r2SCAN+rVV10 run on MoV2O8 in Cm, #8 (remark: has imaginary modes) finished: most imaginary phonon frequency = -120 cm-1, highest phonon frequency = 1092 cm-1, highest longitudinal phonon frequency at gamma = 1083 cm-1
DFT-r2SCAN run on Y2GeWO8 in I-4 (remark: has imaginary modes) finished: most imaginary phonon frequency = -64 cm-1, highest phonon frequency = 913 cm-1
DFT-r2SCAN run on Ba2Ti3O8 in C2/m (remark: has imaginary modes) finished: most imaginary phonon frequency = -93 cm-1, highest phonon frequency = 730 cm-1, highest longitudinal phonon frequency at gamma = 730 cm-1
DFT-r2SCAN run on WVAgO6 in P-31c, #163 (remark: has imaginary modes) finished: most imaginary phonon frequency = -199 cm-1, highest phonon frequency = 799 cm-1
DFT-r2SCAN run on Cu2CaSrO4 in I4/mmm, #139 (remark: has imaginary modes) finished: most imaginary phonon frequency = -91 cm-1
DFT-r2SCAN run on CaZn3C4O12 in R32, #155 (remark: has imaginary modes) finished: most imaginary phonon frequency = -54 cm-1, highest phonon frequency = 1599 cm-1, highest longitudinal phonon frequency at gamma = 1599 cm-1
DFT-r2SCAN run on TiCr2In2S6 in C2/m, #12 (remark: has imaginary modes) finished: most imaginary phonon frequency = -25 cm-1
DFT-r2SCAN run on Nb2Ba5O10 in Cmc2_1, #36 (remark: has imaginary modes) finished: most imaginary phonon frequency = -77 cm-1, highest phonon frequency = 790 cm-1
r2SCAN+rVV10 run on AgMnP2S6 in C2 (remark: has imaginary modes) finished: most imaginary phonon frequency = -25 cm-1
DFT-r2SCAN run on Bi2CaO4 in R3m, #160 (remark: has imaginary modes) finished: most imaginary phonon frequency = -151 cm-1, highest phonon frequency = 534 cm-1, highest longitudinal phonon frequency at gamma = 534 cm-1
DFT-r2SCAN run on TaCuO3 in Pnma, #62 (remark: has imaginary modes) finished: most imaginary phonon frequency = -29 cm-1, highest phonon frequency = 855 cm-1
r2SCAN+rVV10 run on MoW2Te2S4 in P3m1, #156 (remark: has imaginary modes) finished: most imaginary phonon frequency = -9 cm-1